DFT results

Calculations on TiV2C2 (No. 166) with DFT-r2SCAN yield a volume of the conventional unit cell (hexagonal axes) of 158.6 Å³ and a number of atoms in the cell of 15.
With DFT-r2SCAN, we obtain for Y2ThNi2 (Immm) a volume of the conventional unit cell (10 atoms) of 228.2 Å³ and a volume per atom of 22.82 Å³.
With SevenNet-l3i5 (machine-learned potential), we obtain for Co3Ni (No. 59) a volume of the conventional unit cell of 86.50 Å³ and a number of atoms in the cell of 8.
Calculations on NaLi2InCl6 (No. 146) with DFT-r2SCAN yield a volume of the conventional unit cell (hexagonal axes, 30 atoms) of 662.1 Å³ and a volume per atom of 22.07 Å³.
With PET-OMat-S (machine-learned potential), we obtain for AgCuNiSn (F-43m) a volume of the conventional unit cell (Z = 4) of 248.2 Å³.
With DFT-r2SCAN, we obtain for BaCd4Ge3 (No. 123) a volume of the conventional unit cell (8 atoms) of 195.6 Å³.
Calculations on CuAlSn (No. 107) with DFT-PBE yield a volume of the conventional unit cell (6 atoms) of 111.1 Å³.
Calculations on CaCu2TeBr2 (No. 12) with HSEsol yield a volume of the conventional unit cell of 642.2 Å³, a number of formula units Z of 4 and a volume per atom of 26.76 Å³.
With optB88-vdW, we obtain for Mg2GeSiN4 (No. 82) a volume of the conventional unit cell of 184.7 Å³ and a number of atoms in the cell of 16.
With SCAN+rVV10, we obtain for Sr3AsBi (Pmmn) a volume of the conventional unit cell of 358.6 Å³ and a number of formula units Z of 2.
Calculations on Ti4Mn3Rh (P4/mmm) with r2SCAN-L yield a volume of the conventional unit cell (Z = 1) of 108.0 Å³ and a volume per atom of 13.50 Å³.
With DFT-HSE06, we obtain for K2MgO2 (No. 72) a volume of the conventional unit cell (20 atoms) of 340.0 Å³ and a volume per atom of 17.00 Å³.
With DFT-r2SCAN, we obtain for Hf4C2As (No. 63) a volume of the conventional unit cell of 434.8 Å³ and a number of formula units Z of 4.
Calculations on Al2Ga2S5Se (No. 5) with DFT-r2SCAN yield a volume of the conventional unit cell of 365.3 Å³ and a number of atoms in the cell of 20.
Calculations on PbSbSe2I (No. 12) with DFT-HSE06 yield a volume of the conventional unit cell (Z = 4) of 665.2 Å³.
With DFT-r2SCAN, we obtain for LaPd2As2 (Fmmm) a volume of the conventional unit cell of 391.4 Å³ and a number of atoms in the cell of 20.
With OFR2, we obtain for Tl4Ta2S11 (P-1) a volume of the conventional unit cell (Z = 2) of 869.0 Å³.
Calculations on KLiNb2S6 (No. 155) with MACE-MPA-0 (machine-learned potential) yield a volume of the conventional unit cell (hexagonal axes) of 646.8 Å³ and a number of formula units Z of 3.
Calculations on BaCu2O2 (I41/amd) with DFT-PBEsol yield a volume of the conventional unit cell of 324.5 Å³ and a number of atoms in the cell of 20.
With DFT-r2SCAN, we obtain for Ti2In5 (No. 65) a volume of the conventional unit cell (14 atoms) of 310.1 Å³.
With DFT-PBE, we obtain for HfZrTiN3 (No. 107) a volume of the conventional unit cell of 136.3 Å³ and a number of formula units Z of 2.
Calculations on CaBeSe2 (No. 122) with DFT-r2SCAN yield a volume of the conventional unit cell of 355.0 Å³ and a number of formula units Z of 4.
Calculations on coesite (silicon dioxide) with r2SCAN+rVV10 yield a volume of the conventional unit cell of 543.5 Å³ and a number of formula units Z of 16.
Calculations on Nb2VSnO8 (No. 44) with DFT-PBEsol yield a volume of the conventional unit cell of 276.3 Å³ and a number of formula units Z of 2.
Calculations on BaCu3Si (No. 129) with DFT-HSE06 yield a volume of the conventional unit cell of 195.5 Å³ and a number of atoms in the cell of 10.
With SevenNet-0+D3(BJ) (machine-learned potential), we obtain for quartz-type germanium oxide a volume of the conventional unit cell of 122.4 Å³, a number of atoms in the cell of 9 and a volume per atom of 13.59 Å³.
Calculations on niobium subcarbide (No. 164) with PET-OMat-S (machine-learned potential) yield a volume of the conventional unit cell (3 atoms) of 42.91 Å³.
Calculations on Ni2AuSb (No. 225) with revPBE yield a volume of the conventional unit cell (Z = 4) of 243.4 Å³.
Calculations on V3MoCu2O8 (No. 12) with PBE+U yield a volume of the conventional unit cell (Z = 2) of 320.9 Å³.
With PET-OMat-S (machine-learned potential), we obtain for ordered W0.8Mo0.2N (No. 187) a volume of the conventional unit cell of 103.3 Å³, a number of atoms in the cell of 10 and a volume per atom of 10.33 Å³.
With EAM (force field), we obtain for PdAuAg2 (No. 25) a volume of the conventional unit cell (Z = 1) of 65.21 Å³ and a volume per atom of 16.30 Å³.
Calculations on Pt2CdZn (No. 123) with PBEsol+SOC yield a volume of the conventional unit cell of 61.28 Å³ and a number of formula units Z of 1.